DFT results

compound; symmetry; theory; result
AlHSe; #24; r2SCAN+rVV10; total magnetic moment per formula unit 0.00 μB
Sc2HfN2; Immm; DFT (r2SCAN); net magnetic moment 0.00 μB per formula unit